DFT results

- Ca9In4 (I4/m, No. 87): HSE06 hybrid DFT density of states within about 0.4 eV of the Fermi level 0.633 states/eV per atom
- LiPd (P-6m2): r2SCAN meta-GGA highest mode slope 10.7 cm-1/GPa, highest mode Gruneisen parameter 2.29, least Gruneisen parameter of modes from 50 cm-1 1.67, bulk modulus 85 GPa
- RaRu2As2 (I4/mmm, No. 139): HSE06 hybrid DFT computed band gap with spin-orbit coupling 0.00 eV
- Ag2PtI6 (P-31m): r2SCAN+rVV10 field gradient Vzz (Ag) 0.98 ×10²¹ V/m², field gradient's asymmetry (Ag) 0.00, field gradient Vzz (I) 73.9 ×10²¹ V/m², field gradient's asymmetry (I) 0.12, quadrupole coupling size (I) 1230 MHz, highest NQR line (I) 368 MHz
- SrY2PdO5 (P4/mbm, No. 127): HSE06 hybrid DFT computed least direct gap 4.21 eV, computed band gap with spin-orbit coupling 4.02 eV
- SrPd4Si4 (I4/m): r2SCAN meta-GGA colour CIELAB (L*) 75, colour CIELAB (a*) -1, colour CIELAB (b*) -5, colour CIELAB (C*) 5
- InAl3P4 (P-43m): r2SCAN meta-GGA electron Frohlich coupling 0.333, electron polaron binding 18 meV, electron polaron mass 0.52 m_e, hole Frohlich coupling 0.429, hole polaron binding 23 meV
- Yb2SiO4(CO3) (P-1, No. 2): r2SCAN meta-GGA sizes of spin moments (with spin-orbit coupling, Yb) 0.86 μB
- Cs2WI2Cl4 (I4/mmm, No. 139): r2SCAN+U+rVV10 energy above hull 11 meV/atom, density 4.55 g/cm³
- ScInAl2N4 (P-4m2): HSE06 hybrid DFT computed smallest direct gap 3.254 eV
- CsNaZnS2 (C2/c, No. 15): r2SCAN meta-GGA computed band gap 3.11 eV
- Rb2ReF7 (C2/c, No. 15): r2SCAN meta-GGA electron density of states mass 28 m_e, effective density of conduction states at 300 K 3.8e+21 per cm³, distance to the next conduction band of its spin 0.06 eV, hole density of states mass 29 m_e, effective density of valence states at 300 K 3.9e+21 per cm³, distance to the next valence band of its spin 0.08 eV
- V5P2N (Pbam, No. 55): r2SCAN meta-GGA formation energy -0.98 eV per atom
- ordered Hf0.5Zr0.5O2 (Pc, No. 7), complex of La at the Zr position and Sc at the Hf position, modeled as an ordered alloy: r2SCAN meta-GGA transition level above valence band (0/-2) 0.47 eV
- BaAgAuTe2 (Cmme, No. 67): r2SCAN+rVV10 (remark: elastically unstable) elastic constant (C11) 60.7 GPa, elastic constant (C12) 28.1 GPa, elastic constant (C13) 28.1 GPa, elastic constant (C22) 87.1 GPa, elastic constant (C23) 43.6 GPa, elastic constant (C33) 52.9 GPa
- SrCoMoN3 (C2/m): r2SCAN meta-GGA formation energy -0.50 eV per atom